DFT results

Ag1 C2 Nb4 (Cmcm) by DFT-r2SCAN -> unit cell volume (Z = 4) 405.4 Å³
Hf1 Mn2 O3 (P-62c) by r2SCAN+rVV10 -> unit cell volume 137.7 Å³, number of atoms in the cell 12, volume per atom 11.47 Å³